Formula, Symmetry, Functional, Result
Ni1 Ru2 Y3, P4/mmm, PET-OMat-S (machine-learned potential), unit cell volume (Z = 1) 117.5 Å³; volume per atom 19.58 Å³
Al1 Ga1 O3, R-3c, PBE+D3(BJ), "unit cell volume (hexagonal axes, 30 atoms) 280.7 Å³"
Cu3 In1, I4/mmm, r2SCAN+rVV10, unit cell volume (8 atoms) 109.0 Å³
Ca1 Ge1 S4 Tl2, I-42m, DFT-PBEsol, unit cell volume 390.8 Å³; number of atoms in the cell 16